Eu11Zn6Sb12 (C2/m) by r2SCAN+rVV10 => ⟨V_Bader⟩(Eu) 21.8 Å³, ⟨V_Bader⟩(Zn) 18.2 Å³, ⟨V_Bader⟩(Sb) 39.8 Å³